Calculated properties

DFT-r2SCAN predicts that intermetallic Sr₃Ag₂Sn₄ [C2/m] has a D(EF) of 0.54 per eV per atom.

DFT-r2SCAN predicts that the cerium magnesium germanide Ce₆Mg₂₃Ge [Fm-3m] has a D(EF) of 0.69 per eV per atom.

DFT-r2SCAN predicts that Ca8Ag2Au [C2/m] has a D(EF) of 0.71 per eV per atom.

DFT-r2SCAN gives TiTaNbPd [F-43m] a D(EF) of 0.48 per eV per atom.

DFT-r2SCAN predicts that intermetallic Pt₂AuAl₂ [P4/mbm] has a D(EF) of 0.19 per eV per atom.

DFT-r2SCAN predicts that intermetallic Ti₃Pd₂Zn₃ [Immm] has a D(EF) of 0.43 per eV per atom.

DFT-r2SCAN gives intermetallic Ti₃Zn₄Al₂ [C2/m] a D(EF) of 0.54 per eV per atom.

DFT-r2SCAN gives intermetallic LaYRu [P-62m] a D(EF) of 0.71 per eV per atom.

DFT-r2SCAN predicts that the scandium zirconium titanium nitride ScZrTi₂N₄ [P2/m] has a D(EF) of 0.37 per eV per atom.

DFT-r2SCAN gives intermetallic Zr₃Tc₂Cu [P4/mmm] a D(EF) of 0.73 per eV per atom.

DFT-r2SCAN gives intermetallic TiCo₂Al₃ [P4/mmm] a D(EF) of 0.45 per eV per atom.

DFT-r2SCAN gives Hf4MnGa3 [Pmm2] a D(EF) of 0.59 per eV per atom.

DFT-r2SCAN gives the scandium nickel boride Sc₄NiB₁₄ [P4/mnc] a D(EF) of 0.13 per eV per atom.

DFT-r2SCAN gives intermetallic Co₂Ni₅Rh₄ [C2/m] a D(EF) of 0.84 per eV per atom.

DFT-r2SCAN predicts that RuLaAsF [P4/nmm] has a D(EF) of 0.61 per eV per atom.

DFT-r2SCAN predicts that La8CuSi2 [C2/m] has a D(EF) of 0.95 per eV per atom.

DFT-r2SCAN predicts that the yttrium iridium silicide Y₃IrSi₃ [C2/m] has a D(EF) of 0.49 per eV per atom.

DFT-r2SCAN gives intermetallic Sr₂MgZn₂ [Immm] a D(EF) of 0.51 per eV per atom.

DFT-r2SCAN gives Ti2Ru3Al [P4/mmm] a D(EF) of 0.42 per eV per atom.

DFT-r2SCAN predicts that YAuGa3 [I4mm] has a D(EF) of 0.17 per eV per atom.

DFT-r2SCAN gives Pt2In2Ga [Immm] a D(EF) of 0.27 per eV per atom.

DFT-r2SCAN predicts that Ca4ScS5 [I4/mmm] has a D(EF) of 0.20 per eV per atom.

DFT-r2SCAN predicts that the magnesium ruthenium boride MgRuB₂ [Pnma] has a D(EF) of 0.23 per eV per atom.

DFT-r2SCAN predicts that the iron nickel phosphide FeNiP [P4/nmm] has a D(EF) of 0.40 per eV per atom.

DFT-r2SCAN gives the molybdenum iridium platinum boride Mo₂Ir₂PtB₅ [Imm2] a D(EF) of 0.41 per eV per atom.

DFT-r2SCAN predicts that intermetallic CrNi₈Ir₂ [C2/m] has a D(EF) of 1.09 per eV per atom.

DFT-r2SCAN predicts that intermetallic Sc₆AuBi₂ [P-62m] has a D(EF) of 0.61 per eV per atom.

DFT-r2SCAN gives In6Al7 [R-3m] a D(EF) of 0.39 per eV per atom.

DFT-r2SCAN gives intermetallic CaLa₃Rh₈ [R3m] a D(EF) of 0.61 per eV per atom.

DFT-r2SCAN predicts that IrLaPN [P4/nmm] has a D(EF) of 0.21 per eV per atom.

DFT-r2SCAN predicts that intermetallic CeEuNi₂Sn₄ [Amm2] has a D(EF) of 0.60 per eV per atom.

DFT-r2SCAN gives intermetallic La₅YAg₆ [Cmmm] a D(EF) of 0.77 per eV per atom.